Calculated properties

glassy Ta–Si–Te–O (19.3 at.% Ta, 9 at.% Si, 1.8 at.% Te and 69.9 at.% O) | r2SCAN+rVV10 (remark: a learned potential made the glass) | phonon heat capacity Cv(500 K) in the harmonic approximation 0.417 J/g·K | phonon heat capacity Cv(600 K) in the harmonic approximation 0.436 J/g·K
glassy La–Si–Al–O (20.2 at.% La, 9.9 at.% Si, 8 at.% Al and 62 at.% O) | r2SCAN+rVV10 (remark: a learned potential made the glass) | phonon heat capacity Cv(500 K) in the harmonic approximation 0.507 J/g·K | phonon heat capacity Cv(600 K) in the harmonic approximation 0.527 J/g·K
glassy Al–Si–O (28.1 at.% Al, 9.9 at.% Si and 62 at.% O) | r2SCAN+rVV10 (remark: a learned potential made the glass) | phonon heat capacity Cv(500 K) in the harmonic approximation 1.00 J/g·K | phonon heat capacity Cv(600 K) in the harmonic approximation 1.06 J/g·K
glassy Zn–In–O (23.7 at.% Zn, 21 at.% In and 55.3 at.% O) | r2SCAN+rVV10 (remark: a learned potential made the glass) | phonon heat capacity Cv(100 K) in the harmonic approximation 0.195 J/g·K | phonon heat capacity Cv(150 K) in the harmonic approximation 0.277 J/g·K | phonon heat capacity Cv(200 K) in the harmonic approximation 0.339 J/g·K | phonon heat capacity Cv(250 K) in the harmonic approximation 0.383 J/g·K | phonon heat capacity Cv(300 K) in the harmonic approximation 0.414 J/g·K | phonon heat capacity Cv(400 K) in the harmonic approximation 0.452 J/g·K